| crystal | symmetry | theory | result |
|---|---|---|---|
| Na₃Ba₂SrAsSb₂ | Amm2 | DFT-HSE06 | unit-cell volume 589.0 Å³; number of formula units Z 2; volume per atom 32.72 Å³ |
| B3 magnesium telluride | - | OFR2 | unit-cell volume (Z = 4) 263.0 Å³ |
| TlSnGaF6 | P3 | rev-vdW-DF2 | unit cell volume (Z = 1) 146.7 Å³ |
| Tl₂MnCoBr₆ | P3̄m1 | DFT-PBE | cell volume (Z = 1) 306.3 Å³ |
| CaCl2-type CaBr2 | Pnnm | rVV10 | volume of the conventional unit cell (Z = 2) 195.5 Å³ |
| Li₁₄Ir₅B₁₀C₁₀ | R3̄m | r²SCAN+D4 | volume of the conventional unit cell (hexagonal axes) 1060 Å³; number of atoms in the cell 117 |
| Cu₂Au | Cmcm | MACE-MPA-0 (machine-learned potential) | unit cell volume (Z = 4) 170.0 Å³ |
| AlCu | Cmmm | DFT-PBEsol | unit cell volume (4 atoms) 53.79 Å³ |